DFT results

Formula; Symmetry; Functional; Result
CuPtTeO6; C2/c, No. 15; DFT-HSE06; sizes of the largest moments within atomic spheres (Cu) 0.80 μB
Mg6ZnBi; Amm2; DFT-r2SCAN; "absorption of a small sphere in water (400 to 700 nm) 7.6 μm²/μm³; absorption of a small sphere in water (700 to 1350 nm) 2.2 μm²/μm³"